First-principles data

Rb₃AgS₂ [Ibam] / r²SCAN+rVV10 / energy above hull 58 meV/atom / cohesive energy 2.94 eV/atom / density 3.39 g/cm³
CsK₂Yb(PO₄)₂ [P3̄m1] / r2SCAN / energy above hull 0.0 meV/atom / cohesive energy 5.16 eV/atom / density 4.38 g/cm³ / formation energy with spin-orbit coupling -2.745 eV/atom
Ca₄SbS₂ [Cmcm] / r²SCAN+rVV10 / energy above hull 75 meV/atom / cohesive energy 4.35 eV/atom / density 3.03 g/cm³ / formation energy with spin-orbit coupling -1.802 eV/atom
CuNi₃O₄ [Cmmm] / r²SCAN+U / energy above hull 35 meV/atom / density 6.79 g/cm³
LaZnFeTiO₆ [Pc] / r²SCAN+U / energy above hull 89 meV/atom / density 5.54 g/cm³
pinchite (Hg₅O₄Cl₂) / r2SCAN / energy above hull 0.0 meV/atom / cohesive energy 2.01 eV/atom / density 8.93 g/cm³ / formation energy with spin-orbit coupling -0.527 eV/atom; vs experimental value: density 9.26 g/cm³ (pinchite, X-ray density)
LaTaPt₂Sn₂ [Pmn2₁] / r2SCAN / energy above hull 44 meV/atom / cohesive energy 5.80 eV/atom / density 11.2 g/cm³ / formation energy with spin-orbit coupling -0.834 eV/atom
Pu₂O₂(CN₂) [P3̄m1] / r2SCAN / energy above hull 0.0 meV/atom / cohesive energy 6.28 eV/atom / density 8.67 g/cm³ / formation energy with spin-orbit coupling -2.058 eV/atom